{"formula": "TiHoGe", "sg": "#129", "xc": "DFT-PBEsol", "magnetic moment per formula unit [μB]": 3.61}
{"formula": "Fe₃O₃(OH)₃·H₂O", "sg": "#4", "xc": "r²SCAN+U+rVV10", "magnetic moment per formula unit [μB]": 0.00}
{"formula": "VSi₂", "sg": "#22", "xc": "DFT-r2SCAN", "magnetic moment per formula unit [μB]": 0.00}
{"formula": "HgLiRbTe₂", "sg": "#62", "xc": "HSE06+D3", "magnetic moment per formula unit [μB]": 0.00}
{"formula": "AuMn₃N", "sg": "#115", "xc": "DFT-HSE06", "magnetic moment per formula unit [μB]": 0.00}
{"formula": "Cs2KBiF6", "sg": "Fm-3m", "xc": "DFT-HSE06", "magnetic moment per formula unit [μB]": 0.00}
{"formula": "NiCu₂O₂", "sg": "#164", "xc": "PBEsol+U+SOC", "remark": "another spin order may be lower", "magnetic moment per formula unit [μB]": 1.61}
{"formula": "BeTaB", "sg": "#62", "xc": "DFT-r2SCAN", "magnetic moment per formula unit [μB]": 0.00}
{"formula": "VOF₂", "sg": "#9", "xc": "r²SCAN+U", "magnetic moment per formula unit [μB]": 0.33}
{"formula": "Ir₃Ba₄O₁₀", "sg": "#64", "xc": "DFT-r2SCAN", "magnetic moment per formula unit [μB]": 1.00}
{"formula": "VS₄I", "sg": "#15", "xc": "DFT-r2SCAN", "magnetic moment per formula unit [μB]": 0.00}
{"formula": "HfVP2", "sg": "Imm2", "xc": "DFT-PBEsol", "magnetic moment per formula unit [μB]": 0.00}
{"formula": "HgBa₂SbO₆", "sg": "#148", "xc": "DFT-r2SCAN", "magnetic moment per formula unit [μB]": 0.00}
{"formula": "Al₃TlTe₅", "sg": "#8", "xc": "HSEsol", "magnetic moment per formula unit [μB]": 0.00}
{"formula": "CrGa3", "sg": "I4/mmm", "xc": "DFT-PBEsol", "remark": "not the ground state", "magnetic moment per formula unit [μB]": 2.13}
{"formula": "SrLa4Pt4", "sg": "Pnma", "xc": "DFT-r2SCAN", "magnetic moment per formula unit [μB]": 0.00}
{"formula": "Ba2NpS4", "sg": "Pbam", "xc": "r²SCAN+rVV10", "magnetic moment per formula unit [μB]": 3.00}
{"formula": "LiLa2IrO6", "sg": "P21/c", "xc": "DFT-r2SCAN", "magnetic moment per formula unit [μB]": 0.00}
{"formula": "Mg₃LiK₄H₁₂", "sg": "#229", "xc": "DFT-r2SCAN", "magnetic moment per formula unit [μB]": 0.00}
{"formula": "AlLaCa", "sg": "#194", "xc": "DFT-r2SCAN", "magnetic moment per formula unit [μB]": 0.00}
{"formula": "Ca2Al2Ge2Te", "sg": "P3m1", "xc": "r²SCANh", "magnetic moment per formula unit [μB]": 0.00}
{"formula": "Mn₃Zr₂Hf₂", "sg": "#191", "xc": "DFT-r2SCAN", "magnetic moment per formula unit [μB]": 2.37}
{"formula": "UCs₂I₄F₂", "sg": "#12", "xc": "r²SCAN+U", "magnetic moment per formula unit [μB]": 2.00}
{"formula": "ZnNi₃Fe", "sg": "#12", "xc": "DFT-r2SCAN", "magnetic moment per formula unit [μB]": 4.57}